Simulation summary

r2SCAN+rVV10 run on EuAl2Cl8 (space group P2/c) finished: modulus of rigidity = 6.4 GPa, E-modulus = 17.0 GPa, Poisson's ratio σ = 0.32, calculated density = 2.75 g/cc, bulk modulus under hydrostatic loading = 13.6 GPa, universal elastic anisotropy index = 2.9
r²SCAN run on SrSc(PO4)2 (space group C2/m, No. 12) finished: modulus of rigidity = 26.4 GPa, E-modulus = 69.3 GPa, Poisson's ratio σ = 0.31, calculated density = 3.22 g/cc, bulk modulus under hydrostatic loading = 52.1 GPa, universal elastic anisotropy index = 2.6